- HgLi<sub>2</sub>GeS<sub>2</sub>Se<sub>2</sub> (space group C2): DFT (PBEsol) cell volume (Z = 2) 358.1 Å³
- Mg<sub>2</sub>Th (space group Fd-3m): DFT (r2SCAN) cell volume (Z = 8) 626.6 Å³, volume per atom 26.11 Å³